Formula	Symmetry	Functional	Remark	Result
orthorhombic RbMnCoH5	Imma	r2SCAN	-	magnetic moment per formula unit 0.00 μB
CeCo3B2	P6/mmm	r2SCAN+D3	-	magnetic moment 0.01 μB/formula unit
tetragonal Sc2B3	I4/mmm	r2SCAN	-	magnetic moment per formula unit 0.00 μB
orthorhombic Ca3Al2Ge2	Immm	PBE	-	total magnetic moment 0.00 μB per formula unit
rhombohedral GdPaO4	R-3m	r2SCAN	-	total spin moment 0.00 μB per formula unit
NiAuSn	Pnma	r2SCAN	-	M_tot per f.u. 0.00 Bohr magnetons
cubic CoIn	Pm-3m	HSE06	another spin order may be lower	magnetic moment 1.74 μB per formula unit
monoclinic antimony oxybromide (SbOBr)	P21/m	r2SCAN+D4	-	total magnetic moment 0.00 μB per formula unit
tetragonal Y2CoPt	P4/mmm	PBEsol	-	magnetic moment 0.46 μB/formula unit
orthorhombic K2MnVCl6	Pmc21	r2SCAN+U+rVV10	-	magnetic moment 0.00 μB per formula unit
rhombohedral Sc2NiAlO6	R3	PBEsol+SOC	another spin order may be lower	total magnetic moment 1.00 μB per formula unit
rhombohedral KBaTeBr	R3m	vdW-DF-cx	-	total magnetic moment 0.00 μB per formula unit
orthorhombic Th2ZrO6	Immm	r2SCAN	-	magnetic moment 0.00 μB per formula unit
rhombohedral In2GaTe4	R-3m	optB86b-vdW	-	magnetic moment 0.00 μB per formula unit
cubic MnPd	Pm-3m	revTPSS	not the ground state	total spin moment per formula unit 4.52 μB
monoclinic BiAuS2	P21/m	r2SCAN+rVV10	-	total magnetic moment 0.00 μB/formula unit
hexagonal SrNi3CuZn	P-6m2	r2SCAN	-	total spin moment 0.00 μB per formula unit
trigonal BiGeTe3	P-31m	r2SCAN+D4	-	M_tot per f.u. 0.00 Bohr magnetons
orthorhombic Ra2La3Cu2AmO10	Amm2	r2SCAN+U	-	magnetic moment per formula unit 4.00 μB
monoclinic CsTi2Cl7	P21/m	r2SCAN+U+rVV10	-	net moment per formula unit 0.00 μB
trigonal magnesium fluoride (MgF2)	P-3m1	HSE06	-	net magnetic moment 0.00 μB per formula unit
C8H28F10N4O2Ti2	P21/c	LDA	not the ground state	net moment per formula unit 0.00 μB
monoclinic Rb2SrCd2O4	C2/m	r2SCAN	-	total spin moment 0.00 μB per formula unit
monoclinic Cd3Cr9TeS15	Pm	r2SCAN	-	M_tot per f.u. 28.0 Bohr magnetons
trigonal germanium telluride (GeTe)	P-31c	optB86b-vdW	-	total magnetic moment 0.00 μB/formula unit
monoclinic Lu5Zr2TiN8	C2/m	PBEsol	-	M_tot per f.u. 0.00 Bohr magnetons
orthorhombic CuCdMnPtO6	Pmmm	r2SCAN+rVV10	the magnetic order is undecided	M_tot per f.u. 2.0 Bohr magnetons
trigonal Al5Zr19N24	P3m1	r2SCAN	-	magnetic moment per formula unit 0.00 μB
monoclinic CsLiB2C14	P2/m	r2SCAN	-	net moment 0.00 μB/formula unit
orthorhombic bismuth oxysulfide (Bi2O2S)	Pnnm	r2SCAN+rVV10	-	magnetic moment per formula unit 0.00 μB
Pt3SnBi5	P31m	PBEsol	-	net moment 0.00 μB/formula unit
tetragonal Al2SiO5	I41/amd	r2SCAN	-	M_tot per f.u. 0.00 Bohr magnetons